DFT results

Nb6PtSn (Pm-3)
functional: r²SCAN
interband ε_2 at 0.5 eV: 100
interband ε_2 at 0.75 eV: 49
interband ε_2 at 1 eV: 57
interband ε_2 at 1.25 eV: 58
interband ε_2 at 1.5 eV: 48
interband ε_2 at 2 eV: 34

Pt3RuY4 (P4/mmm, tetragonal)
functional: r²SCAN
interband ε_2 at 3 eV: 7.3
interband ε_2 at 5 eV: 11

Ni3ScGe2 (P6/mmm, hexagonal)
functional: r²SCAN
interband ε_2 at 3 eV: 14
interband ε_2 at 5 eV: 10

BaPt2BiSb (P21/m)
functional: r2SCAN+rVV10
interband ε_2 at 0.5 eV: 64
interband ε_2 at 0.75 eV: 39
interband ε_2 at 1 eV: 26
interband ε_2 at 1.25 eV: 21
interband ε_2 at 1.5 eV: 17
interband ε_2 at 2 eV: 11

Al5Rh2Ba (Immm, orthorhombic)
functional: r²SCAN
interband ε_2 at 3 eV: 7.8
interband ε_2 at 5 eV: 6.4

In8AuSr2 (P4/mmm, tetragonal)
functional: r²SCAN
interband ε_2 at 0.5 eV: 98
interband ε_2 at 0.75 eV: 92
interband ε_2 at 1 eV: 52
interband ε_2 at 1.25 eV: 44
interband ε_2 at 1.5 eV: 36
interband ε_2 at 2 eV: 17

GaZn2Ir3 (Cmmm, orthorhombic)
functional: r²SCAN
interband ε_2 at 3 eV: 12
interband ε_2 at 5 eV: 5.9

GaZn3Mg3 (C2/m, monoclinic)
functional: r²SCAN
interband ε_2 at 3 eV: 11
interband ε_2 at 5 eV: 1.9

Y4SiSbTe2 (P2/m)
functional: r2SCAN+rVV10
interband ε_2 at 0.5 eV: 1.1
interband ε_2 at 0.75 eV: 0.28
interband ε_2 at 1 eV: 0.33
interband ε_2 at 1.25 eV: 3.3
interband ε_2 at 1.5 eV: 7.7
interband ε_2 at 2 eV: 10

PbZn2As2 (P-3m1, trigonal)
functional: r²SCAN
interband ε_2 at 0.5 eV: 0.28
interband ε_2 at 0.75 eV: 2.3
interband ε_2 at 1 eV: 1.8
interband ε_2 at 1.25 eV: 5.8
interband ε_2 at 1.5 eV: 14
interband ε_2 at 2 eV: 29

Mo2Ta5 (P-1, triclinic)
functional: r²SCAN
interband ε_2 at 3 eV: 18
interband ε_2 at 5 eV: 17

Co2VTi3 (P4/mmm, tetragonal)
functional: r²SCAN
interband ε_2 at 3 eV: 26
interband ε_2 at 5 eV: 8.2

Al8Cu4Mg (I4/mmm, tetragonal)
functional: r²SCAN
interband ε_2 at 3 eV: 13
interband ε_2 at 5 eV: 5.0

Sc5SbAs4 (I4/m, tetragonal)
functional: r²SCAN
interband ε_2 at 3 eV: 13
interband ε_2 at 5 eV: 7.3

Rh9Ta2Ti (P4/mmm, tetragonal)
functional: r²SCAN
interband ε_2 at 3 eV: 42
interband ε_2 at 5 eV: 8.8

In2Cu4La3 (C2/m, monoclinic)
functional: r²SCAN
interband ε_2 at 0.5 eV: 76
interband ε_2 at 0.75 eV: 49
interband ε_2 at 1 eV: 34
interband ε_2 at 1.25 eV: 28
interband ε_2 at 1.5 eV: 24
interband ε_2 at 2 eV: 17